Calculated properties

Compound; Space group; System; Method; Remark; Result
Si0.65Sr0.35Ox glass; -; -; r²SCAN+rVV10; a learned potential made the glass; "harmonic heat capacity (500 K) 0.723 J/(g K); harmonic heat capacity (600 K) 0.761 J/(g K)"
yttrium tin selenide (Y2SnSe4); No. 227; -; r²SCAN+rVV10; -; "nearest neighbours (Sn–Se) 2.83 Å; nearest neighbours (Y–Se) 2.86 Å"
C4H3KN2O2S; No. 13; -; r²SCAN+rVV10; -; "energy above hull 85 meV/atom; cohesive energy 5.00 eV/atom; density 2.00 g/cm³"
strontium calcium tin nitride (SrCaSn2N4); No. 99; -; r²SCAN+D3(BJ)-ATM; -; "lowest optical phonon at the zone centre (negative if imaginary) 53.46 cm⁻¹; mean electronic relative permittivity 6.090; long-wavelength refractive index (mean over directions) 2.468"
BeZnSi2As4; No. 82; Si vacancy, 2b position, fractional coordinates 0, 0, 0.5; r²SCAN with HSE06 band edges; further charges may be stable; "transition level above valence band (+2/+1) 0.10 eV; transition level below conduction band (+2/+1) 1.66 eV; transition level above valence band (+1/0) 0.30 eV; transition level below conduction band (+1/0) 1.46 eV; transition level above valence band (0/-2) 1.29 eV; transition level below conduction band (0/-2) 0.47 eV"
MoPd4Pt3; Pmmn; -; r²SCAN; -; computed band gap with spin-orbit coupling 0.00 eV
barium vanadium oxide (BaV13O18); No. 2; -; r²SCAN+U; -; formation energy -2.48 eV per atom
sodium actinium titanium oxide (NaAcTiO4); No. 129; -; r²SCAN; -; "electrons per atom (filled shells, O 2p) 4.9; band centre from the valence band top (filled shells, O 2p) -1.88 eV"
sodium scandium zirconium oxide (Na3Sc2ZrO6); No. 12; -; r²SCAN; -; volume 11.9 Å³ per atom
barium iridium sulfide (Ba2IrS); No. 11; -; r²SCAN+rVV10; -; "reflectance (450 nm) 32 %; reflectance (550 nm) 32 %; reflectance (633 nm) 33 %; reflectance (650 nm) 33 %"
potassium gold selenide (KAuSe); No. 63; K vacancy; r²SCAN+rVV10 with HSE06 band edges; further charges may be stable; "transition level above valence band (0/-1) 0.07 eV; transition level below conduction band (0/-1) 2.66 eV"
Ba-Rh-Ag compound Ba4Rh2Ag5; No. 10; -; r²SCAN; -; "states at the Fermi level per eV per atom of its element (Ba 5d) 0.49; states at the Fermi level per eV per atom of its element (Rh 4d) 0.97; states at the Fermi level per eV per atom of its element (Ag 4d) 0.042"